First-principles data

Calculations on orthorhombic NiCoF4 [Cmmm] with r2SCAN+U yield a heat capacity Cv at 50 K of 18.6 J/(mol K), a heat capacity Cv at 100 K of 57.0 J/(mol K), a heat capacity Cv at 200 K of 106.2 J/(mol K), a heat capacity Cv at 298 K of 126.0 J/(mol K), a heat capacity Cv at 600 K of 143.4 J/(mol K) and a heat capacity Cv at 1000 K of 147.0 J/(mol K).
Calculations on NaLi2AsO4 [Pmn21] with DFT-r2SCAN yield a heat capacity Cv at 50 K of 19.2 J/(mol K), a heat capacity Cv at 100 K of 54.4 J/(mol K), a heat capacity Cv at 200 K of 112.8 J/(mol K), a heat capacity Cv at 298 K of 145.6 J/(mol K), a heat capacity Cv at 600 K of 181.6 J/(mol K) and a heat capacity Cv at 1000 K of 192.8 J/(mol K).
With r2SCAN+U, we obtain for KFe3(SO4)2(OH)6 [R-3m] a heat capacity Cv at 50 K of 57 J/(mol K), a heat capacity Cv at 100 K of 156 J/(mol K), a heat capacity Cv at 200 K of 299 J/(mol K), a heat capacity Cv at 298 K of 390 J/(mol K), a heat capacity Cv at 600 K of 517 J/(mol K) and a heat capacity Cv at 1000 K of 575 J/(mol K).
When PbSe (Fm-3m) is measured, the heat capacity is 50.2 J/(mol K) (cubic, 298 K). Calculations on rock-salt PbSe [Fm-3m] with r2SCAN+rVV10 yield a heat capacity Cv at 50 K of 32.0 J/(mol K), a heat capacity Cv at 100 K of 43.8 J/(mol K), a heat capacity Cv at 200 K of 48.2 J/(mol K), a heat capacity Cv at 298 K of 49.2 J/(mol K), a heat capacity Cv at 600 K of 49.6 J/(mol K) and a heat capacity Cv at 1000 K of 49.8 J/(mol K).
Calculations on monoclinic Ag2PdCr2S6 [C2/m] with DFT-r2SCAN yield a heat capacity Cv at 50 K of 63 J/(mol K), a heat capacity Cv at 100 K of 132 J/(mol K), a heat capacity Cv at 200 K of 216 J/(mol K), a heat capacity Cv at 298 K of 244 J/(mol K), a heat capacity Cv at 600 K of 266 J/(mol K) and a heat capacity Cv at 1000 K of 272 J/(mol K).
Calculations on monoclinic TmNbO4 with DFT-r2SCAN yield a heat capacity Cv at 50 K of 17.4 J/(mol K), a heat capacity Cv at 100 K of 48.0 J/(mol K), a heat capacity Cv at 200 K of 90.0 J/(mol K), a heat capacity Cv at 298 K of 112.8 J/(mol K), a heat capacity Cv at 600 K of 138.0 J/(mol K) and a heat capacity Cv at 1000 K of 145.2 J/(mol K).
Experiment gives GeS (Pnma) a heat capacity of 11.42 cal/(mol K) (298 K). Calculations on GeS [P3m1] with r2SCAN+rVV10 yield a heat capacity Cv at 50 K of 15.6 J/(mol K), a heat capacity Cv at 100 K of 28.8 J/(mol K), a heat capacity Cv at 200 K of 41.6 J/(mol K), a heat capacity Cv at 298 K of 45.8 J/(mol K), a heat capacity Cv at 600 K of 48.8 J/(mol K) and a heat capacity Cv at 1000 K of 49.4 J/(mol K).
Experiment gives GaN (P63mc) a heat capacity of 35.2 J/(mol K). Calculations on tetragonal GaN [P4_2/mnm] with DFT-r2SCAN yield a heat capacity Cv at 50 K of 4.0 J/(mol K), a heat capacity Cv at 100 K of 13.2 J/(mol K), a heat capacity Cv at 200 K of 26.6 J/(mol K), a heat capacity Cv at 298 K of 35.2 J/(mol K), a heat capacity Cv at 600 K of 45.2 J/(mol K) and a heat capacity Cv at 1000 K of 48.0 J/(mol K).
With DFT-r2SCAN, we obtain for rhombohedral ZnCN2 [R-3m] a heat capacity Cv at 50 K of 11.2 J/(mol K), a heat capacity Cv at 100 K of 32.4 J/(mol K), a heat capacity Cv at 200 K of 56.0 J/(mol K), a heat capacity Cv at 298 K of 67.6 J/(mol K), a heat capacity Cv at 600 K of 83.6 J/(mol K) and a heat capacity Cv at 1000 K of 91.6 J/(mol K).
With r2SCAN+rVV10, we obtain for tetragonal CsAuI3 perovskite a heat capacity Cv at 50 K of 91.5 J/(mol K), a heat capacity Cv at 100 K of 112.5 J/(mol K), a heat capacity Cv at 200 K of 121.0 J/(mol K), a heat capacity Cv at 298 K of 123.0 J/(mol K), a heat capacity Cv at 600 K of 124.5 J/(mol K) and a heat capacity Cv at 1000 K of 124.5 J/(mol K).
With DFT-r2SCAN, we obtain for orthorhombic Ag2O3 [Fdd2] a heat capacity Cv at 50 K of 17.5 J/(mol K), a heat capacity Cv at 100 K of 42.0 J/(mol K), a heat capacity Cv at 200 K of 77.5 J/(mol K), a heat capacity Cv at 298 K of 97.0 J/(mol K), a heat capacity Cv at 600 K of 116.5 J/(mol K) and a heat capacity Cv at 1000 K of 121.5 J/(mol K).
With r2SCAN+rVV10, we obtain for orthorhombic SrCaMgSbAs [Cmc2_1] a heat capacity Cv at 50 K of 43.5 J/(mol K), a heat capacity Cv at 100 K of 85.5 J/(mol K), a heat capacity Cv at 200 K of 112.0 J/(mol K), a heat capacity Cv at 298 K of 118.5 J/(mol K), a heat capacity Cv at 600 K of 123.0 J/(mol K) and a heat capacity Cv at 1000 K of 124.0 J/(mol K).
With r2SCAN+U, we obtain for monoclinic ZrVO4 [P2/c] a heat capacity Cv at 50 K of 7.8 J/(mol K), a heat capacity Cv at 100 K of 34.8 J/(mol K), a heat capacity Cv at 200 K of 82.8 J/(mol K), a heat capacity Cv at 298 K of 109.2 J/(mol K), a heat capacity Cv at 600 K of 136.8 J/(mol K) and a heat capacity Cv at 1000 K of 144.6 J/(mol K).
Calculations on cubic Y6Al2O [Fm-3m] with DFT-r2SCAN yield a heat capacity Cv at 50 K of 76.5 J/(mol K), a heat capacity Cv at 100 K of 151.2 J/(mol K), a heat capacity Cv at 200 K of 198.9 J/(mol K), a heat capacity Cv at 298 K of 212.4 J/(mol K), a heat capacity Cv at 600 K of 221.4 J/(mol K) and a heat capacity Cv at 1000 K of 223.2 J/(mol K).
Calculations on NaVO2F2 [P21] with DFT-r2SCAN yield a heat capacity Cv at 50 K of 21.6 J/(mol K), a heat capacity Cv at 100 K of 55.8 J/(mol K), a heat capacity Cv at 200 K of 97.8 J/(mol K), a heat capacity Cv at 298 K of 117.6 J/(mol K), a heat capacity Cv at 600 K of 138.6 J/(mol K) and a heat capacity Cv at 1000 K of 145.2 J/(mol K).
With DFT-r2SCAN, we obtain for LaAuSn [F-43m] a heat capacity Cv at 50 K of 40.5 J/(mol K), a heat capacity Cv at 100 K of 62.4 J/(mol K), a heat capacity Cv at 200 K of 71.4 J/(mol K), a heat capacity Cv at 298 K of 73.2 J/(mol K), a heat capacity Cv at 600 K of 74.4 J/(mol K) and a heat capacity Cv at 1000 K of 74.7 J/(mol K).
Calculations on BaSm2S4 [Pnma] with r2SCAN+rVV10 yield a heat capacity Cv at 50 K of 52.5 J/(mol K), a heat capacity Cv at 100 K of 109.2 J/(mol K), a heat capacity Cv at 200 K of 151.9 J/(mol K), a heat capacity Cv at 298 K of 163.8 J/(mol K), a heat capacity Cv at 600 K of 171.5 J/(mol K) and a heat capacity Cv at 1000 K of 173.6 J/(mol K).
With DFT-r2SCAN, we obtain for tetragonal Ti2Ni2GaBi [I-42d] a heat capacity Cv at 50 K of 30.0 J/(mol K), a heat capacity Cv at 100 K of 82.8 J/(mol K), a heat capacity Cv at 200 K of 126.6 J/(mol K), a heat capacity Cv at 298 K of 138.6 J/(mol K), a heat capacity Cv at 600 K of 147.0 J/(mol K) and a heat capacity Cv at 1000 K of 148.8 J/(mol K).
Calculations on cubic In7AlP8 [F-43m] with r2SCAN+rVV10 yield a heat capacity Cv at 50 K of 107 J/(mol K), a heat capacity Cv at 100 K of 202 J/(mol K), a heat capacity Cv at 200 K of 315 J/(mol K), a heat capacity Cv at 298 K of 357 J/(mol K), a heat capacity Cv at 600 K of 387 J/(mol K) and a heat capacity Cv at 1000 K of 395 J/(mol K).
With DFT-r2SCAN, we obtain for Bi12SiO20 [I23] a heat capacity Cv at 50 K of 211 J/(mol K), a heat capacity Cv at 100 K of 380 J/(mol K), a heat capacity Cv at 200 K of 578 J/(mol K), a heat capacity Cv at 298 K of 676 J/(mol K), a heat capacity Cv at 600 K of 779 J/(mol K) and a heat capacity Cv at 1000 K of 805 J/(mol K).
With r2SCAN+rVV10, we obtain for monoclinic Ag2SiTe3 [Cc] a heat capacity Cv at 50 K of 73.8 J/(mol K), a heat capacity Cv at 100 K of 111.0 J/(mol K), a heat capacity Cv at 200 K of 135.0 J/(mol K), a heat capacity Cv at 298 K of 142.2 J/(mol K), a heat capacity Cv at 600 K of 147.6 J/(mol K) and a heat capacity Cv at 1000 K of 148.8 J/(mol K).
With DFT-r2SCAN, we obtain for tetragonal PrCo2Ge2 [I4/mmm] a heat capacity Cv at 50 K of 32.0 J/(mol K), a heat capacity Cv at 100 K of 76.0 J/(mol K), a heat capacity Cv at 200 K of 108.0 J/(mol K), a heat capacity Cv at 298 K of 116.5 J/(mol K), a heat capacity Cv at 600 K of 122.5 J/(mol K) and a heat capacity Cv at 1000 K of 124.0 J/(mol K).
As measured, ZrO2 (P21/c) has a heat capacity of 13.43 cal/(mol K) (α, monoclinic, single crystal, 298.15 K). With DFT-r2SCAN, we obtain for monoclinic ZrO2 [P21/c] a heat capacity Cv at 50 K of 5.1 J/(mol K), a heat capacity Cv at 100 K of 19.2 J/(mol K), a heat capacity Cv at 200 K of 43.5 J/(mol K), a heat capacity Cv at 298 K of 56.4 J/(mol K), a heat capacity Cv at 600 K of 69.3 J/(mol K) and a heat capacity Cv at 1000 K of 72.6 J/(mol K).
With r2SCAN+U, we obtain for trigonal Ba2NiFe10Sn2O22 [P-3m1] a heat capacity Cv at 50 K of 92 J/(mol K), a heat capacity Cv at 100 K of 281 J/(mol K), a heat capacity Cv at 200 K of 566 J/(mol K), a heat capacity Cv at 298 K of 714 J/(mol K), a heat capacity Cv at 600 K of 858 J/(mol K) and a heat capacity Cv at 1000 K of 899 J/(mol K).